{"compound": "AcNbO4", "space_group": "Cmc21", "method": "r2SCAN", "unit cell volume (24 atoms) [Å³]": 341.5}
{"compound": "CaMg₃Si₄O₁₂", "space_group": "C2", "method": "r2SCAN", "unit cell volume (Z = 2) [Å³]": 433.2}
{"compound": "Co₂AgAl₃", "space_group": "P4/mmm", "method": "MACE-MPA-0 (machine-learned potential)", "unit cell volume [Å³]": 78.24, "number of atoms in the cell": 6, "volume per atom [Å³]": 13.04}
{"compound": "HfGeSi2O8", "space_group": "I-4m2", "method": "MS2", "unit cell volume [Å³]": 241.4, "number of formula units Z": 2, "volume per atom [Å³]": 10.06}
{"compound": "Sn₃Sb₂", "space_group": "R-3m", "method": "r2SCAN+rVV10", "unit cell volume (hexagonal axes, 15 atoms) [Å³]": 434.5, "volume per atom [Å³]": 28.97}
{"compound": "Pb2NbSnO6", "space_group": "P4mm", "method": "PBEsol", "unit cell volume [Å³]": 144.9, "number of formula units Z": 1, "volume per atom [Å³]": 14.49}
{"compound": "Ga₂S₅", "space_group": "C2/m", "method": "HSE06+D3(BJ)", "unit cell volume [Å³]": 283.8, "number of atoms in the cell": 14}
{"compound": "rock-salt ScN", "space_group": "Fm-3m", "method": "MS2", "unit cell volume [Å³]": 90.90, "number of atoms in the cell": 8}